{"compound": "Au3Pd2", "space_group": "Immm", "method": "rev-vdW-DF2", "remark": "doubtful: it includes the strain energy of another functional's geometry", "ΔHf [eV atom⁻¹]": -0.08}